{"formula": "IO9SmV2", "sg": "Pbcm, orthorhombic", "xc": "DFT (r2SCAN)", "average volume of samarium atoms by Bader partitioning [Å^3]": 14.9, "average volume of vanadium atoms by Bader partitioning [Å^3]": 7.2, "average volume of iodine atoms by Bader partitioning [Å^3]": 14.9, "average volume of oxygen atoms by Bader partitioning [Å^3]": 15.1}
{"formula": "At3CsK2", "sg": "P-3m1, trigonal", "case": "(11-20) surface plane, thickness t = 10.4 Å", "xc": "DFT (PBEsol)", "surface energy per unit area [J/m²]": 0.16}